Simulation summary

| compound | symmetry | method | total spin moment [μB per formula unit] |
|---|---|---|---|
| LiFeF4 | No. 2 | r²SCAN+U | 1.67 |